Simulation summary

crystal & symmetry & method & result \\
\hline
CdZn3O4 & P-43m & MACE-MPA-0 (machine-learned potential) & unit cell volume 107.6 Å³; number of formula units Z 1; volume per atom 13.45 Å³ \\
tetragonal CaHf$_2$O$_6$Sr & I$\bar{4}$2m, No. 121 & MACE-MPA-0 (machine-learned potential) & cell volume V 270.8 Å³; number of formula units Z 2 \\
monoclinic ordered SbSe$_{0.5}$S$_{1.5}$ & Cm, No. 8 & r2SCAN+D3(BJ) & cell volume (24 atoms) 594.0 Å³ \\
rhombohedral Li$_2$O$_6$SeZr & R3, No. 146 & r²SCAN & unit cell volume (hexagonal axes) 297.2 Å³; number of formula units Z 3; volume per atom 9.906 Å³ \\
tetragonal Rh$_2$SrZr & P4/mmm, No. 123 & MS0 & unit-cell volume 81.28 Å³; number of formula units Z 1 \\
Ti2Co2SbAs & P-4m2 & GGA-PBEsol & unit-cell volume 91.84 Å³; number of atoms in the cell 6 \\
orthorhombic CsNi$_2$O$_4$Rb$_3$ & Amm2, No. 38 & GGA-PBEsol & cell volume 459.6 Å³; number of atoms in the cell 20; volume per atom 22.98 Å³ \\
tetragonal N$_3$Ti$_2$Zr & I4/mmm, No. 139 & revTPSS & volume of the conventional unit cell 125.9 Å³; number of formula units Z 2; volume per atom 10.49 Å³ \\
orthorhombic Cu$_2$Ta$_3$V & Amm2, No. 38 & GGA-PBEsol & cell volume 178.5 Å³; number of formula units Z 2 \\
triclinic NiPdPt$_2$Zr$_4$ & P1, No. 1 & GGA-PBEsol & conventional cell volume 144.4 Å³; number of formula units Z 1 \\
rhombohedral InTe$_8$Zr$_4$ & R$\bar{3}$m, No. 166 & r2SCAN+rVV10 & volume of the conventional unit cell (hexagonal axes) 1273 Å³; number of atoms in the cell 39; volume per atom 32.65 Å³ \\
tetragonal BiSb$_5$Tl$_6$ & P$\bar{4}$m2, No. 115 & optB88-vdW & unit-cell volume (12 atoms) 487.1 Å³; volume per atom 40.59 Å³ \\
K2TlGaSe6 & Cm & DFT-LDA & volume of the unit cell (20 atoms) 533.5 Å³ \\
orthorhombic ordered YAs$_{0.75}$Sb$_{0.25}$ & Cmmm, No. 65 & GGA-PBEsol & cell volume 399.3 Å³; number of atoms in the cell 16 \\
Na3OI & P63/mmc & r²SCAN & cell volume V 252.1 Å³; number of formula units Z 2; volume per atom 25.21 Å³ \\
tetragonal NbRu & - & PET-OMat-S (machine-learned potential) & unit-cell volume (Z = 1) 32.21 Å³ \\